Computed values

At the HSE06 + SOC level, valence-band holes in TiTa(PO4)3 in R3c, no. 161 (remark: The holes are so heavy that they may hop rather than move in bands, which the calculation assumes) shows a thermoelectric power (TEP) at 900 K with doping of 1e+18 per cubic centimetre of 818 μV/K, a thermoelectric power (TEP) at 900 K with doping of 1e+19 per cubic centimetre of 620 μV/K, a thermoelectric power (TEP) at 900 K with doping of 1e+20 per cubic centimetre of 422 μV/K and a thermoelectric power (TEP) at 900 K with doping of 1e+21 per cubic centimetre of 224 μV/K.